r²SCAN run on Ca6RuN5 (Cmcm) finished: stiffness matrix element C11 = 139 GPa, stiffness matrix element C12 = 69.7 GPa, stiffness matrix element C13 = 39.3 GPa, stiffness matrix element C22 = 139 GPa, stiffness matrix element C23 = 40.2 GPa, stiffness matrix element C33 = 161 GPa
r2SCAN with HSE06 band edges run on wurtzite gallium nitride, C substituting for N finished: acceptor ionization energy (0/−) = 0.97 eV, (0/−) CTL below the CBM = 2.23 eV [experiment: GaN (P63mc): defect level below the conduction band 3.28 eV (for C, acceptor, C on N site related, n-type GaN, DLOS); GaN (wurtzite, P63mc): defect level above the valence band 0.89 eV (for C, acceptor, on N site)]
r2SCAN with HSE06 band edges run on HgZn2S3 (Fdd2), S-on-Hg antisite, in the growth that favours it most (remark: further charges may be stable) finished: E_form (EF at midgap) = 1.90 eV
r²SCAN run on monoclinic Cr5Te8 finished: formation energy from the elements = -0.44 eV per atom
r2SCAN+rVV10 run on Ac6ZnSi2S14 (P3) finished: principal component of the electric field gradient at the zinc site = 14.5 ×10²¹ V/m², quadrupole asymmetry parameter for zinc = 0.00, magnitude of the Zn quadrupole coupling constant = 42.7 MHz, highest NQR transition frequency for Zn = 12.8 MHz
r2SCAN+rVV10 run on 1L-MoTe2 in contact with Td-WTe2 finished: work of adhesion W_adh for rigid separation = 0.298 J/m^2, equilibrium interlayer distance deq = 3.49 Å, contact work function = 4.70 eV, vacuum level (VL) shift due to the added sheet = 0.0194 eV
r2SCAN+rVV10 run on FeTaSe4 (Pmn2_1) finished: absolute value of the spin moment μS at the Fe site (SOC included) = 1.42 μB
r²SCAN run on Li11N4H (P6_3mc) finished: ρ_calc = 1.61 g/cm³, formation energy ΔEcp relative to the most competing phases = 27 meV per atom, cohesive energy = 2.88 eV per atom